First-principles data

tantalum diphosphide (space group C2/m); r2SCAN+SOC; volume 15.9 Å³/atom
Ni4Ru2PtIrSi4 (space group No. 107); rev-vdW-DF2; volume 12.4 Å³/atom